DFT results

Within r2SCAN+rVV10, RbCuCl3 [Pbcn] is found to have a volume of the conventional unit cell of 493.0 Å³ and a number of formula units Z of 4.

trigonal CTa₂ [P3̄1m] was studied in PET-OMAD-S (machine-learned potential), where its volume of the conventional unit cell equals 122.7 Å³, its number of atoms in the cell equals 9 and its volume per atom equals 13.63 Å³.

monoclinic Cl₂HgI₂Pb₂ [Cm] was studied in DFT-PBEsol, where its volume of the conventional unit cell equals 517.3 Å³, its number of atoms in the cell equals 14 and its volume per atom equals 36.95 Å³.

Ag2ZnGeS3Te [Cm] was studied in DFT-HSE06, where its volume of the conventional unit cell equals 379.5 Å³ and its number of atoms in the cell equals 16.

Within DFT (LDA), cubic C₃NTi₄ [Pm3̄m] is found to have a volume of the conventional unit cell (8 atoms) of 76.08 Å³.

Within DFT-r2SCAN, orthorhombic Ca₄MgSe₃Te₂ [Imm2] is found to have a volume of the conventional unit cell of 548.0 Å³ and a number of atoms in the cell of 20.

Within r2SCAN+U, trigonal LiMo₃O₈Sc [P3m1] is found to have a volume of the conventional unit cell of 140.8 Å³ and a number of formula units Z of 1.

Within DFT-r2SCAN, hexagonal Ir₃Y₂Zr [P6₃/mmc] is found to have a volume of the conventional unit cell of 233.0 Å³, a number of atoms in the cell of 12 and a volume per atom of 19.42 Å³.

Within r2SCAN+D3(BJ)+SOC, monoclinic NbPtS₈Sn₂ [P2/m] is found to have a volume of the conventional unit cell (12 atoms) of 260.2 Å³ and a volume per atom of 21.68 Å³.

tetragonal AsLi₂O₄Tl [I4̄2m] was studied in SevenNet-0 (machine-learned potential), where its volume of the conventional unit cell (16 atoms) equals 226.0 Å³.

Within vdW-DF-cx, tetragonal FeMn₂Si [P4/mmm] is found to have a volume of the conventional unit cell of 42.87 Å³, a number of formula units Z of 1 and a volume per atom of 10.72 Å³.

rhombohedral CdClNZn [R3m] was studied in DFT-PBEsol, where its volume of the conventional unit cell (hexagonal axes, Z = 3) equals 213.8 Å³ and its volume per atom equals 17.81 Å³.

tetragonal Au₄Nb [I4/m] was studied in DFT-HSE06, where its volume of the conventional unit cell (Z = 2) equals 173.0 Å³.

Within DFT-PBEsol, VSnO2 [R-3m] is found to have a volume of the conventional unit cell (hexagonal axes, Z = 3) of 159.8 Å³ and a volume per atom of 13.32 Å³.

Within r2SCAN+U, Ba2CoSbO6 [C2/c] is found to have a volume of the conventional unit cell (Z = 4) of 531.6 Å³.

Ti2YS [R3m] was studied in SevenNet-l3i5 (machine-learned potential), where its volume of the conventional unit cell (hexagonal axes) equals 250.7 Å³ and its number of atoms in the cell equals 12.

monoclinic C₆H₆BrN [P2₁/m] was studied in rVV10, where its volume of the conventional unit cell equals 304.9 Å³ and its number of atoms in the cell equals 28.

Within vdW-DF-cx, PbSi5Ge6 [Cm] is found to have a volume of the conventional unit cell (Z = 2) of 556.0 Å³.

Co3Ni2Rh [C2/m] was studied in r2SCAN+rVV10, where its volume of the conventional unit cell (12 atoms) equals 134.4 Å³.

tetragonal Co₃MoPt₃Ti [P4̄m2] was studied in DFT-PBEsol, where its volume of the conventional unit cell (8 atoms) equals 105.9 Å³.

Au2CdGeTe4 [Amm2] was studied in DFT-PBEsol, where its volume of the conventional unit cell equals 496.4 Å³ and its number of atoms in the cell equals 16.

BaPdGe [P213] was studied in DFT-r2SCAN, where its volume of the conventional unit cell equals 315.4 Å³ and its number of atoms in the cell equals 12.

Within DFT-r2SCAN, trigonal Be₂C₂Ti [P3̄m1] is found to have a volume of the conventional unit cell (Z = 2) of 81.20 Å³.

baddeleyite-type TiO2 [P21/c] was studied in MACE-MPA-0 (machine-learned potential), where its volume of the conventional unit cell equals 119.7 Å³, its number of atoms in the cell equals 12 and its volume per atom equals 9.971 Å³.

Within r2SCAN+rVV10, trigonal Sb₂Si₂Te [P3̄] is found to have a volume of the conventional unit cell of 2027 Å³, a number of formula units Z of 14 and a volume per atom of 28.96 Å³.

Within DFT-r2SCAN, triclinic F₃Mo₄Nb₃S₁₄Sr₃ [P1] is found to have a volume of the conventional unit cell (27 atoms) of 541.4 Å³.

Within r2SCAN+rVV10, orthorhombic In₂MgSn₂Zn [Ibam] is found to have a volume of the conventional unit cell of 579.4 Å³ and a number of formula units Z of 4.

orthorhombic Ca₂Rh₂Sn [Immm] was studied in DFT-r2SCAN, where its volume of the conventional unit cell equals 220.1 Å³, its number of formula units Z equals 2 and its volume per atom equals 22.01 Å³.

Within BEEF-vdW, NaBH4 [P42/nmc] is found to have a volume of the conventional unit cell of 113.3 Å³, a number of formula units Z of 2 and a volume per atom of 9.440 Å³.

Within DFT-PBE, cubic AlInO₃ [Pm3̄m] is found to have a volume of the conventional unit cell (5 atoms) of 51.29 Å³.

monoclinic IrO₄Si [P2₁] was studied in DFT-r2SCAN, where its volume of the conventional unit cell (Z = 12) equals 820.1 Å³.

Within DFT-HSE06, orthorhombic AsGa₂Sb [Cmmm] (remark: doubtful: two programs disagree under PBEsol) is found to have a volume of the conventional unit cell of 436.0 Å³, a number of formula units Z of 4 and a volume per atom of 27.25 Å³.